{"compound": "WCrRuPt", "space_group": "Pmmm", "method": "r2SCAN", "unit-cell volume [Å³]": 56.72, "number of formula units Z": 1}
{"compound": "Gd₂SnO₅", "space_group": "R3m", "method": "r2SCAN+rVV10", "unit cell volume (hexagonal axes, 192 atoms) [Å³]": 2569}
{"compound": "Fe₆BSiGe", "space_group": "P6̄", "method": "r2SCAN+rVV10", "conventional cell volume (Z = 1) [Å³]": 98.51}
{"compound": "zinc-blende AlAs", "space_group": "F4̄3m", "method": "GFN1-xTB (tight binding)", "volume of the unit cell (Z = 4) [Å³]": 173.6}